First-principles data

Within GGA-PBE, willemite-II N<sub>4</sub>Si<sub>3</sub> is found to have an E − E(P63/m) of 99.52 meV per atom.